Calculated properties

Cu-Zn-Ga compound Cu₇Zn₂Ga₂ (space group Imm2) | r²SCAN | EFG tensor eigenvalue Vzz for Ga: -4.69 ×10²¹ V/m² | EFG asymmetry (Ga): 0.85 | size of the Ga NMR quadrupolar coupling CQ: 19.4 MHz | position of the highest-frequency peak in the gallium NQR spectrum: 10.8 MHz
Nb-Cr-Mn compound Nb₂Cr₃Mn (space group P6₃/mmc) | r²SCAN | EFG tensor eigenvalue Vzz for Nb: 0.75 ×10²¹ V/m² | EFG asymmetry (Nb): 0.40 | size of the Nb NMR quadrupolar coupling CQ: 5.77 MHz | position of the highest-frequency peak in the niobium NQR spectrum: 0.949 MHz | EFG tensor eigenvalue Vzz for Cr: 0.96 ×10²¹ V/m² | EFG asymmetry (Cr): 0.57
EuIr4In2Ge4 (space group I-42m), at 600 K | r²SCAN | κ_lat: 1.8 W/(m·K) | isotopically pure lattice thermal conductivity: 1.8 W/(m·K) | polycrystalline lattice thermal conductivity (100 nm grain size): 1.4 W/(m·K) | lattice thermal diffusivity: 0.84 mm²/s | isochoric volumetric heat capacity: 2.14 MJ/(m³ K) | anharmonic phonon linewidth as a percentage of phonon frequency (weighted by heat capacity): 4.0
cadmium chromium tin sulfide CdCrSnS₄ (space group Imma) | r²SCAN | average volume of cadmium atoms by Bader partitioning: 21.1 Å³ | average volume of chromium atoms by Bader partitioning: 10.1 Å³ | average volume of tin atoms by Bader partitioning: 17.1 Å³ | average volume of sulfur atoms by Bader partitioning: 25.7 Å³
Ni-Ag-Cu-Al compound NiAgCuAl₅ (space group P3m1) | HSE06 (remark: doubtful: it includes the strain energy of another functional's geometry) | formation energy: -0.18 eV atom⁻¹
yttrium scandium indium selenide Y₂ScIn₃Se₆ (space group C2/m), holes | r²SCAN + spin-orbit coupling (remark: The undoped crystal's own electrons and holes change the coefficient by 10 μV/K or more up to 10¹⁸ per cm³ at 900 K, and the second set's often at heavier doping and lower temperature too. Those values hang on the gap, and on giving electrons and holes the same relaxation time. r2SCAN usually makes a gap too narrow. HSE06 gives these bands a gap of 0.95 eV) | Seebeck coefficient at 900 K and a carrier concentration of 1e+18 cm⁻³: 277 μV K⁻¹ | Seebeck coefficient at 900 K and a carrier concentration of 1e+19 cm⁻³: 263 μV K⁻¹ | Seebeck coefficient at 900 K and a carrier concentration of 1e+20 cm⁻³: 111 μV K⁻¹
Ca-Cu-In compound CaCu₆In₆ (space group Immm) | r²SCAN | σ_abs/V for a small spherical nanoparticle in water at λ = 400–700 nm: 13 μm²/μm³ | σ_abs/V for a small spherical nanoparticle in water at λ = 700–1350 nm: 3.6 μm²/μm³
hexagonal K2SiF6 (space group P63mc), (10-10) surface, ending in half a plane of K over F | r²SCAN | azimuthally averaged tensile surface stress: -0.3 N/m
CuInV4S8 (space group I-4m2) | r²SCAN | bulk modulus B: 93 GPa
Mg3Se2S (space group Cc) | r²SCAN+rVV10 | average frequency weighted by the Mg partial VDOS: 255 cm-1 | average frequency weighted by the Se partial VDOS: 137 cm-1 | average frequency weighted by the S partial VDOS: 235 cm-1
Ba2MgS2Br2 (space group I4/mmm), +2% biaxial strain in the (100) plane | HSE06 | calculated band gap: 3.33 eV
Hf-Pt-Au compound Hf₂PtAu (space group P2₁/m) | r²SCAN-L | density of states within about 0.2 eV of the Fermi energy: 0.600 states/eV per atom
Zn3WN4 (space group Pmn21), W on Zn's site, site 4b at 0.25 0.33 0.5, in equilibrium with the phases into which the crystal would decompose | r²SCAN with HSE06 band edges | energy of formation for net charge -2 with the electron chemical potential at the VBM: 9.70 eV | energy of formation for net charge -3 with the electron chemical potential at the VBM: 13.77 eV | energy of formation for net charge -4 with the electron chemical potential at the VBM: 18.06 eV
film of Si₂N₂O (110) (Cmc2₁) on Ca₃BN₃ (110) (P4/mmm) | r²SCAN+rVV10 | W_sep: 2.04 J m-2 | smallest cross-interface atomic separation: 1.72 Å | interface dipole potential: 2.28 eV
LaNd2SnO (space group P4/mmm) | HISS (remark: doubtful: the cells may be in different spin or electronic states, so their differences needn't come from the stated change) | maximum spin magnetic moment on a single atom: 3.012 μB
Hf-Zr-Nb compound Hf₆ZrNb (space group Amm2) | r²SCAN | EFG tensor eigenvalue Vzz for Zr: -0.99 ×10²¹ V/m² | EFG asymmetry (Zr): 0.85 | size of the Zr NMR quadrupolar coupling CQ: 4.22 MHz | position of the highest-frequency peak in the zirconium NQR spectrum: 1.14 MHz | EFG tensor eigenvalue Vzz for Nb: 3.50 ×10²¹ V/m² | EFG asymmetry (Nb): 0.05